[DFT (r2SCAN)] LiBeB (P21/m): cell volume = 63.60 Å³, number of atoms in the cell = 6
[DFT (r2SCAN)] monoclinic O8P2TiZn (C2/m, No. 12): cell volume (24 atoms) = 270.9 Å³, volume per atom = 11.29 Å³
[DFT (PBEsol)] hexagonal AsSi2Ti6 (P-62m, No. 189): cell volume (Z = 1) = 138.5 Å³
[DFT (r2SCAN)] Cs2Sc(HPO3)2Cl (P-3m1): cell volume = 259.0 Å³, number of atoms in the cell = 14